Computed values

rhombohedral Ni1 Pd3 Sb12 in R3̄ by r2SCAN+rVV10 → Sb 5p orbital occupancy per atom 3.2, occupied Sb 5p band center relative to the Fermi level -3.58 eV
cubic Ca6 Ge2 O1 in Fm3̄m by r2SCAN + spin-orbit coupling (remark: The undoped crystal's own electrons and holes change the coefficient by 10 μV/K or more up to 10¹⁹ per cm³ at 600 K and up to 10²⁰ at 900 K, and the second set's often at heavier doping and lower temperature too. Those values, of which some even have their sign reversed, hang on the gap, and on giving electrons and holes the same relaxation time. r2SCAN usually makes a gap too narrow. HSE06 gives these bands a gap of 0.79 eV) → Seebeck coefficient α at 300 K without doping -717 uV/K, Seebeck coefficient α at 600 K without doping -377 uV/K, Seebeck coefficient α at 900 K without doping -264 uV/K
pseudobrookite Ga₂TiO₅, (001) slab, top layer Ga, then O by DFT-r2SCAN → γ_surf 1.09 J/m2
monoclinic Er3 La1 S6 in P2₁/m, 600 K by DFT-r2SCAN → phonon frequency at 50% of cumulative κ_lat (grain size 100 nm) 53 cm^-1, phonon frequency at 90% of cumulative κ_lat (grain size 100 nm) 111 cm^-1
orthorhombic Ge1 O2 in Pna2₁ by DFT-r2SCAN (remark: signs depend on the cell's orientation) → second-harmonic generation coefficient d33 2.09 pm/V, second-harmonic generation coefficient d32 -1.07 pm/V, second-harmonic generation coefficient d31 -0.87 pm/V
orthorhombic Au2 Cu3 Mn1 in Fddd by DFT-r2SCAN → E_f -0.10 eV per atom
monoclinic As1 Cl2 Pr3 S5 in Cc, 600 K by DFT-r2SCAN → phononic part of the thermal conductivity for heat flow along the crystallographic a axis 0.57 W/m·K, lattice thermal conductivity along the b axis 0.62 W/m·K, c-axis phonon thermal conductivity kph 0.74 W/m·K
tetragonal ordered MgGe₀.₅Si₀.₅N₂ in I4̄ by PET-OMAD-S (machine-learned potential) → minimum optical phonon frequency ω_min at the Γ point (imaginary modes negative) 260.5 cm^-1